[PBEsol, harmonic] Li2UF6 (space group P31m, #157): PBEsol minimum phonon frequency ω_min (negative if imaginary, otherwise set to 0) = 0 cm⁻¹, maximum phonon frequency (PBEsol) = 486 cm⁻¹, average phonon frequency (PBEsol) = 252 cm⁻¹, PBEsol first phonon gap edge ratio (upper/lower, 1 if gapless) = 1, ZPE (PBEsol) = 46.9 meV/atom, S_vib (298 K, PBEsol) = 225.9 J/(mol K)